With r2SCAN+rVV10, we obtain for the (10-1) surface of Cs8(SH)4(SeH)3F (Pm) a surface energy of 0.22 J/m2. Calculations on the (11-20) facet of AlFe₃Sc₂ (P6₃/mmc, #194) with DFT (r2SCAN) yield a surface energy of 1.95 J/m2.